1. Mg₇Be₅Si₆O₂₄ in P1, triclinic: r2SCAN volumetric mass density 2.83 g/cm3, energy relative to the most stable decomposition products 42 meV atom⁻¹, cohesive energy (E_coh) 6.02 eV/atom
2. Mg₃Hg₂ZnS₆ in P3m1, trigonal: MS0 electron band mass 0.19 m_0